crystal & symmetry & case & method & splitting of the conduction edge between the spins by G0W0 from r2SCAN+U with spin-orbit coupling [eV] \\
\hline
monoclinic Cu2Cd3O5 & C2/c, No. 15 & start: r²SCAN+U & G0W0@r²SCAN+U with spin-orbit coupling & 0.20 \\